First-principles data

| Compound | Symmetry | Theory | Result |
|---|---|---|---|
| BaHfS3 | R-3c | r²SCAN | in-plane (ab) electron effective mass 0.41 m_0; electron mass parallel to the c-axis 0.35 m_0 |
| Rb2UOCl5 | I4mm | r2SCAN+U | in-plane (ab) electron effective mass 7.8 m_0 |
| potassium sodium calcium bromide (K2NaCaBr5) | Cmc21 | r2SCAN+rVV10 | m_e*[100] 0.34 m_0; electron mass parallel to the c-axis 0.43 m_0; effective electron mass in the b direction 0.43 m_0 |
| BaMo2TeO9 | P21 | r²SCAN | electron mass 2° off the a-axis 5.3 m_0; effective electron mass in the b direction 7.7 m_0; electron effective mass along a direction 2° from the reciprocal axis c* 25 m_0 |
| Ba5P2OSe | Cmc21 | r2SCAN+rVV10 | electron mass parallel to the c-axis 0.27 m_0; m_e*[100] 0.28 m_0; effective electron mass in the b direction 1.5 m_0 |
| C6H16Cl2GeP2 | C2/c | r2SCAN+rVV10 | effective mass of electrons at an angle of 3° to the crystallographic c axis 1.1 m_0; electron effective mass at 3° from the normal to the bc plane 1.7 m_0; effective electron mass in the b direction 2.4 m_0 |
| Cs2Mo3O(PO4)(P2O7)2 | P21/m | r2SCAN+U | effective electron mass in the b direction 2.9 m_0 |
| sodium calcium iridium oxide (NaCa3IrO6) | R-3c | r²SCAN | in-plane (ab) electron effective mass 5.8 m_0; electron mass parallel to the c-axis 8.4 m_0 |
| LiFeF3 | P21/m | r2SCAN+U | electron mass 7° off the a-axis 0.85 m_0; effective electron mass in the b direction 0.92 m_0; electron effective mass along a direction 7° from the reciprocal axis c* 1.1 m_0 |
| cobalt diarsenide | Pbca | r²SCAN | m_e*[100] 1.0 m_0; effective electron mass in the b direction 1.2 m_0; electron mass parallel to the c-axis 3.4 m_0 |
| BaPb2GeCl8 | P2/m | r2SCAN+rVV10 | m_e*[100] 1.0 m_0; electron effective mass perpendicular to the ab plane 3.1 m_0; effective electron mass in the b direction 9.9 m_0 |
| ZnMnF6 | R-3 | r2SCAN+U | in-plane (ab) electron effective mass 3.8 m_0; electron mass parallel to the c-axis 2.2 m_0 |
| ordered Ba0.75Ca0.25Te | Cmmm | r2SCAN+rVV10 | effective electron mass in the b direction 0.37 m_0; m_e*[100] 0.44 m_0; electron mass parallel to the c-axis 0.44 m_0 |
| TbDyO2(CN2) | P3m1 | r²SCAN | in-plane (ab) electron effective mass 0.62 m_0; electron mass parallel to the c-axis 1.3 m_0 |
| C3H10ClN3S | P-1 | r2SCAN+rVV10 | electron effective mass at 5° from [11−1] 2.9 m_0; electron effective mass at 15° from [111] 3.1 m_0; electron effective mass at 15° from [1−10] 8.2 m_0 |
| Ce3NbO4S3 | Pbam | r²SCAN | electron mass parallel to the c-axis 1.2 m_0; m_e*[100] 2.3 m_0; effective electron mass in the b direction 6.8 m_0 |
| strontium silver telluride (SrAg2Te2) | Pnma | r2SCAN+rVV10 | effective electron mass in the b direction 0.19 m_0; m_e*[100] 0.48 m_0; electron mass parallel to the c-axis 0.69 m_0 |
| TlVO2(SO4)·3H2O | P21 | r²SCAN | electron mass 2° off the a-axis 2.1 m_0; electron effective mass along a direction 2° from the reciprocal axis c* 23 m_0; effective electron mass in the b direction 26 m_0 |
| chromium antimonate | I-4m2 | r2SCAN+U | in-plane (ab) electron effective mass 0.48 m_0; electron mass parallel to the c-axis 6.7 m_0 |
| CsNaMg2As2 | P4mm | r2SCAN+rVV10 | in-plane (ab) electron effective mass 0.17 m_0; electron mass parallel to the c-axis 0.23 m_0 |
| LiVO(PO4) | P-1 | r2SCAN+U | effective mass of electrons at an angle of 3° to the crystallographic b axis 1.4 m_0; electron effective mass at 4° from the normal to the bc plane 4.5 m_0 |
| KNd(SO4)2 | P21/c | r²SCAN | effective electron mass in the b direction 11 m_0; electron effective mass along a direction 5° from the reciprocal axis c* 14 m_0; electron mass 5° off the a-axis 31 m_0 |
| CmOAt | P4/nmm | r2SCAN+rVV10 | in-plane (ab) electron effective mass 1.6 m_0; electron mass parallel to the c-axis 13 m_0 |
| cesium manganese scandium chloride (CsMnScCl6) | P312 | r2SCAN+U+rVV10 | in-plane (ab) electron effective mass 14 m_0 |